DFT results

* Ag2F5 (P-1, #2): r²SCAN total spin moment per formula unit 0.00 μB
* FeCu4Au5 (P4/mmm, #123): r²SCAN net moment 0.00 μB/formula unit
* K2Mo3ReO12 (Fmmm): r²SCAN total magnetic moment 0.00 μB per formula unit
* ScTi5W2Zn4 (I4/mmm, #139): r²SCAN (remark: another spin order may be lower) net moment 1.26 μB/formula unit
* BaMn2Bi2 (I4/mmm, #139): PBE (remark: not the ground state) net moment 7.79 μB/formula unit
* BeZrTe (Cmcm, #63): r2SCAN+rVV10 magnetic moment 0.00 μB/formula unit
* NH4NiF3 (I4/mcm, #140): r²SCAN total magnetic moment per formula unit 0.00 μB
* HfVO4 (C2/m): HSE06 net magnetic moment 1.00 μB per formula unit
* Zr3FeRh2 (P4/mmm, #123): HSE06 M_tot 2.39 μB per formula unit
* ZrVGe2 (P4/mmm, #123): PW91 (remark: another spin order may be lower) net magnetic moment 0.70 μB per formula unit
* antimony selenobromide (Pnma, #62): HSEsol total magnetic moment 0.00 μB/formula unit
* Mn8Fe7Ni (Pm-3m, #221): PBE (remark: another spin order may be lower) magnetic moment per formula unit 26.2 μB
* LaPd5 (Cmmm, #65): r²SCAN magnetic moment 0.00 μB/formula unit
* NaAu(SH)2 (P-1, #2): r2SCAN+rVV10 net moment 0.00 μB/formula unit
* Sr2CaV2O7 (I4/mmm, #139): r²SCAN total spin moment 0.01 μB per formula unit
* Ba2MnAuTe2F3 (C2/m, #12): r2SCAN+rVV10 total magnetic moment per formula unit 0.00 Bohr magnetons